compound	space group	method	binding energy of a hydrogen-like acceptor [meV]	orbital radius of a hydrogen-like acceptor [Å]	binding energy of a hydrogen-like donor [meV]	orbital radius of a hydrogen-like donor [Å]	static permittivity that screens a point charge
Hf2InO8Sb	C2/m	r²SCAN	172.66	2.7	23.38	18.0	16.9